Computed values

B2 Hf1 O6 Pb1 (R-3) was studied in r²SCAN, where its total magnetic moment per formula unit equals 0.00 μB. Br2 O2 Tl1 Y1 (Pmmn) was studied in r²SCAN+rVV10, where its total magnetic moment per formula unit equals 0.00 μB. Cr8 Cu7 Mn1 O32 (P-1) was studied in r²SCANh, where its total magnetic moment per formula unit equals 10.00 μB. MgVCr2C2 (P63/mmc) was studied in r²SCAN, where its total magnetic moment per formula unit equals 0.00 μB.